Calculated properties

MgCrO$_4$ (Cmcm) was studied in an optimally tuned hybrid (PBE-based), where its excess of the minimum direct energy gap over E$_g$ as predicted by the optimally tuned hybrid equals 0.10 eV, its tuned percentage of short-range HF exchange equals 21.1 % and its quadratic spread of the Wannier function used to tune the functional equals 1.02 Å².
RbAlTiO$_4$ (P6$_3$) was studied in an optimally tuned hybrid (PBE-based, with a spin-orbit correction), where its excess of the minimum direct energy gap over E$_g$ as predicted by the optimally tuned hybrid equals 0.06 eV.